Simulation summary

Task: estimate the r²SCAN result for BaSrMo₂O₈ in I-4m2, tetragonal.
Answer: E_hull 50 meV atom⁻¹, cohesive energy per atom 5.87 eV/atom and theoretical density 4.19 g cm⁻³

Task: estimate the r²SCAN+rVV10 result for Sn₃Te₂Cl₂ in C2/m, monoclinic.
Answer: E_hull 56 meV atom⁻¹, cohesive energy per atom 3.20 eV/atom, theoretical density 5.19 g cm⁻³ and ΔEf with SOC -0.618 eV/atom

Q: What does r²SCAN+rVV10 give for K₂Mg₂BiSb in P4mm, tetragonal?
A: The E_hull is 1 meV atom⁻¹, the cohesive energy per atom is 2.48 eV/atom, the theoretical density is 3.94 g cm⁻³ and the ΔEf with SOC is -0.668 eV/atom.

Q: What does r²SCAN+U+rVV10 give for RaFe₂Cl₈ in P-1, triclinic?
A: The E_hull is 32 meV atom⁻¹, the theoretical density is 3.16 g cm⁻³ and the ΔEf with SOC is -1.523 eV/atom.

Q: What does r²SCAN+rVV10 give for TlCuUTe₃ in Cmcm, orthorhombic?
A: The E_hull is 0.0 meV atom⁻¹, the cohesive energy per atom is 3.99 eV/atom, the theoretical density is 8.01 g cm⁻³ and the ΔEf with SOC is -0.629 eV/atom.

Q: What does r²SCAN+rVV10 give for Sr₃S₂Cl₂ in C2/m, monoclinic?
A: The E_hull is 94 meV atom⁻¹, the cohesive energy per atom is 4.67 eV/atom and the theoretical density is 3.00 g cm⁻³.

Task: estimate the r²SCAN result for K₄LiCu₃F₁₂ in Im-3m, cubic.
Answer: E_hull 0.0 meV atom⁻¹, cohesive energy per atom 3.88 eV/atom and theoretical density 3.80 g cm⁻³

Task: estimate the r²SCAN+rVV10 result for La₂GeAt₂ in R-3m, rhombohedral.
Answer: E_hull 0.0 meV atom⁻¹, theoretical density 6.59 g cm⁻³ and ΔEf with SOC -1.264 eV/atom

Q: What does r²SCAN+rVV10 give for CsCaCdI₅ in C2/c, monoclinic?
A: The E_hull is 49 meV atom⁻¹, the cohesive energy per atom is 2.83 eV/atom, the theoretical density is 4.19 g cm⁻³ and the ΔEf with SOC is -1.363 eV/atom.

Task: estimate the r²SCAN+rVV10 result for MgTcBr₆ in P-31m, trigonal.
Answer: E_hull 25 meV atom⁻¹, cohesive energy per atom 3.14 eV/atom and theoretical density 4.26 g cm⁻³

Q: What does r²SCAN give for CaCu₂O₄ in Pmna, orthorhombic?
A: The E_hull is 47 meV atom⁻¹, the cohesive energy per atom is 4.49 eV/atom and the theoretical density is 4.51 g cm⁻³.

Task: estimate the r²SCAN result for K₃Si(NO₃)F₆ in P6₃/mmc, hexagonal.
Answer: E_hull 0.0 meV atom⁻¹, cohesive energy per atom 4.42 eV/atom and theoretical density 2.76 g cm⁻³

Task: estimate the r²SCAN+U+rVV10 result for CsTlCoBr4 in P21/m.
Answer: E_hull 5 meV atom⁻¹, theoretical density 5.01 g cm⁻³ and ΔEf with SOC -1.152 eV/atom

Q: What does r²SCAN+rVV10 give for PdSeIBr in P-1?
A: The E_hull is 33 meV atom⁻¹, the cohesive energy per atom is 2.79 eV/atom, the theoretical density is 5.90 g cm⁻³ and the ΔEf with SOC is -0.264 eV/atom.

Task: estimate the r²SCAN+rVV10 result for Tl₂PbZnBr₆ in P1, triclinic.
Answer: E_hull 58 meV atom⁻¹, cohesive energy per atom 2.80 eV/atom, theoretical density 5.61 g cm⁻³ and ΔEf with SOC -0.900 eV/atom

Task: estimate the r²SCAN result for Cs₂Pt(IO₃)₆ in R-3, rhombohedral.
Answer: E_hull 0.0 meV atom⁻¹, cohesive energy per atom 3.02 eV/atom, theoretical density 5.43 g cm⁻³ and ΔEf with SOC -0.580 eV/atom